DFT results

CrF4 (C2/c, No. 15) by r2SCAN+U+rVV10 → one-dimensional rms displacement of Cr atoms at 298 K 0.090 Å, one-dimensional rms displacement of F atoms at 298 K 0.120 Å
CdBeS2 (I-42d, No. 122) by r²SCAN → one-dimensional rms displacement of Cd atoms at 298 K 0.108 Å, one-dimensional rms displacement of Be atoms at 298 K 0.096 Å, one-dimensional rms displacement of S atoms at 298 K 0.088 Å
NaTa3O8 (Ibam, No. 72) by r²SCAN → one-dimensional rms displacement of Na atoms at 298 K 0.135 Å, one-dimensional rms displacement of Ta atoms at 298 K 0.058 Å, one-dimensional rms displacement of O atoms at 298 K 0.078 Å
G-type La2Si2O7 by r²SCAN → one-dimensional rms displacement of La atoms at 298 K 0.077 Å, one-dimensional rms displacement of Si atoms at 298 K 0.073 Å, one-dimensional rms displacement of O atoms at 298 K 0.102 Å
BaCaFe4O7 (Cc, No. 9) by r2SCAN+U → one-dimensional rms displacement of Ba atoms at 298 K 0.129 Å, one-dimensional rms displacement of Ca atoms at 298 K 0.090 Å, one-dimensional rms displacement of Fe atoms at 298 K 0.095 Å, one-dimensional rms displacement of O atoms at 298 K 0.120 Å
Bi2FeInO6 (R3, No. 146) by r2SCAN+U → one-dimensional rms displacement of Bi atoms at 298 K 0.087 Å, one-dimensional rms displacement of Fe atoms at 298 K 0.077 Å, one-dimensional rms displacement of In atoms at 298 K 0.076 Å, one-dimensional rms displacement of O atoms at 298 K 0.094 Å
CuFeCr4Se4S4 (F-43m, No. 216) by r²SCAN → one-dimensional rms displacement of Cu atoms at 298 K 0.112 Å, one-dimensional rms displacement of Fe atoms at 298 K 0.083 Å, one-dimensional rms displacement of Cr atoms at 298 K 0.079 Å, one-dimensional rms displacement of Se atoms at 298 K 0.082 Å, one-dimensional rms displacement of S atoms at 298 K 0.081 Å
hP12-WB2 by r²SCAN → one-dimensional rms displacement of W atoms at 298 K 0.043 Å, one-dimensional rms displacement of B atoms at 298 K 0.058 Å